- Cd3Hg2Se5 (R3m): HSE06 hybrid DFT calculated smallest direct gap 0.634 eV